formula; functional; total spin moment [μB/formula unit]
chalcopyrite CuInS2; r2SCANh; 0.00